Simulation summary

Compound & Space group & Functional & Result \\
\hline
In4TeSeS2 & P3m1 & r2SCAN+D4 & cell volume 237.4 Å³; number of formula units Z 1 \\
Y3Sc2GaN6 & P3m1 & DFT (PBE) & volume of the unit cell (Z = 1) 153.8 Å³ \\